Computed values

RPA+ on HSE06's orbitals gives Sb migration by the interstitial mechanism in CdTe (zinc-blende, charge +3) (remark: this method missed its lab check) a migration energy barrier for 3D percolation of 0.55 eV.

r2SCAN+rVV10 predicts that Ag₃ThI₂Cl₆ (C2/m) has a mean atomic volume of 28.5 Å^3/atom.

PET-OMat-S (machine-learned potential) gives GaAl₂As₃ (Imm2) (at 2 GPa) a mean atomic volume of 23.0 Å^3/atom.

r2SCAN predicts that NiTa₈C₄S₈ (R-3m) has a number of 3d electrons per nickel atom in filled states of 8.6, an occupied Ni 3d band center relative to the Fermi level of -2.98 eV, a number of 5d electrons per tantalum atom in filled states of 3.8, a number of 2p electrons per carbon atom in filled states of 3.4, an occupied C 2p band center relative to the Fermi level of -5.14 eV and a number of 3p electrons per sulfur atom in filled states of 4.5.

r2SCAN gives YSc3Fe (Pm-3m) a lightness (L*) of 77, a CIELAB a* (+ red, − green) of 2, a CIE b* of -8 and a CIE 1976 a,b chroma of 9.

r2SCAN gives ordered Sr₀.₅Ca₀.₅ZnF₄ (I-4) an electron Fröhlich parameter αe of 5.31, a polaron binding energy E_pol (electron) of 220 meV, a polaronic electron mass of 2.6 m_e, a valence-band Fröhlich constant of 17.3 and a ⟨ħω_LO⟩ of 38 meV.

r2SCAN predicts that ordered ZnSe₀.₂₅S₀.₇₅ (R3m) has an E_form of -0.94 eV per atom.

SCAN+rVV10 gives 2H-AgAlO₂ a computed Eg^dir of 3.069 eV.

r2SCAN predicts that Sc₄Ta₂Al₃C₃ (C2/c) has a computed E_gap with SO coupling of 0.00 eV.

HSE06 gives Ba₂C₃ (C2/m) a computed bandgap of 0.70 eV.

r2SCAN predicts that Co₄InS₈ (F-43m) has an occupied S 3p band center relative to the Fermi level of -3.43 eV.

r2SCAN gives Zr₃CN₂ (Immm) a spectral position of the reflectivity minimum of 460 nm and a reflectivity at the dip of 13 %.

HSE06 gives NaLi₂AcBi₂ (P-3m1) a computed bandgap of 0.68 eV.

r2SCAN with HSE06 band edges gives N(S) in Er₃CuSnS₇ (P6₃) (2b site (1/3, 2/3, 0.82), under the growth conditions most favorable for the defect) (remark: further charges may be stable) a defect formation energy at mid-gap of 2.30 eV.

LDA gives InGaPBi (Cc) a mean atomic volume of 27.1 Å^3/atom.

r2SCAN+U gives BaW₂O₆ (C2/m) (temperature: 600 K) a phonon thermal conductivity (κph) of 1.9 W/m-K, a kL (no isotope scattering) of 1.9 W/m-K, a lattice thermal conductivity at a grain size of 100 nm of 1.7 W/m-K, a lattice contribution to the thermal diffusivity of 0.78 mm²/s, a ρc_v of 2.45 MJ/(m³ K) and a heat-capacity-weighted mean anharmonic linewidth relative to frequency (%) of 5.3.

PET-MAD-S 1.6 (machine-learned potential) predicts that Sc₂FeRu₃C₂P₂ (Cm) (-1.6% (100) biaxial strain) has a mean atomic volume of 13.0 Å^3/atom.

r2SCAN predicts that AuCuAl₂Te₄ (I-42m) has a D_calc of 5.976 g/cc, a ⟨dNN⟩ of 2.608 angstrom, a unit-cell parameter a of 6.092 angstrom, a c of 12.35 angstrom and a ⟨dNN⟩ (Al site, 4-fold coordination) of 2.658 angstrom.

r2SCAN predicts that Ta₂MnFe₅B₂ (P4/mbm) has a magnitude of the spin contribution to the manganese magnetic moment in the presence of SOC of 2.73 μ_B.

r2SCAN shifted to the HSE06 gap gives KBaBP2O8 (Cc) an index of refraction at 589 nm almost perpendicular to the ab-plane of 1.58, an index of refraction at 3° to the a-axis for a wavelength of 589 nm of 1.59 and a b-axis refractive index at 589 nm of 1.60.

r2SCAN gives the Ga 2p photoelectron line of MnGaGe (P4/nmm) (reference: gallium, in space group 64) a core-electron binding energy (CEBE) measured from the Fermi level of 1116.38 eV, a shift in binding energy of -0.02 eV, an initial-state shift of -0.07 eV and a final-state part of the XPS binding energy shift of 0.04 eV.

r2SCAN with HSE06 band edges predicts that Zr(Y) in Y₃BiO₃ (C2/m) (on the 4i (0.13, 0, 0.9) site) (remark: further charges may be stable) has a (+/0) CTL above the VBM of 0.12 eV, a (+/0) CTL below the CBM of 0.59 eV, a (0/−) CTL above the VBM of 0.19 eV, a (0/−) CTL below the CBM of 0.52 eV, a (−/3−) CTL above the VBM of 0.36 eV and a (−/3−) CTL below the CBM of 0.35 eV.

r2SCAN and r2SCAN+rVV10 gives In3ZrF7 (P1) (remark: signs depend on the cell's orientation) an electro-optic tensor element r11 of -14.4 pm/V, an electro-optic tensor element r53 of -8.19 pm/V, an electro-optic tensor element r63 of -6.69 pm/V, an electro-optic tensor element r23 of 5.79 pm/V, an electro-optic tensor element r52 of -5.77 pm/V and an electro-optic tensor element r13 of 5.13 pm/V.

r2SCAN predicts that Zr₂TaGe₂ (P4/mbm) has a closest Ge–Ge contact distance of 2.57 angstrom, a distance between the nearest zirconium and germanium atoms of 2.71 angstrom and a distance between the nearest tantalum and germanium atoms of 2.73 angstrom.

r2SCAN gives CdSn₄Se₄Te (Imm2) (lattice fixed to that of CdZn₄Se₄Te) (remark: without LO-TO splitting) a highest phonon wavenumber at q = 0 (without LO–TO splitting) of 301 cm^-1.

r2SCAN predicts that Y₆ZnIn (I4/mmm) has a K0 of 50 GPa.

r2SCAN+rVV10 predicts that anti-K2NiF4-type Ca₄Sb₂O has a distance between the nearest calcium and oxygen atoms of 2.33 angstrom and a distance between the nearest calcium and antimony atoms of 3.17 angstrom.

r2SCAN predicts that Sr₂Rh₅InSi₂ (P4/mbm) has a K0 of 117 GPa.

PBEsol gives Ta₂ZnAl (Amm2) a mean atomic volume of 16.0 Å^3/atom.

HSE06 gives Ca₄NiO₆ (R-3c) a computed minimum vertical gap between the valence and conduction bands of 3.04 eV.

r2SCAN predicts that BiRhTe (Pmn2₁) has an average Bader volume of Bi of 26.3 Å³, an average Bader volume of Rh of 19.3 Å³ and an average Bader volume of Te of 28.0 Å³.

HSE06 predicts that Zr on Al's site in amorphous HfAl2O5 (remark: this method missed its lab check; a learned potential made the glass; only 3 of 6 sites gave a value) has a spread (1σ) across sites of the vertical defect level above Ev for charge +1 to 0 of 0.21 eV.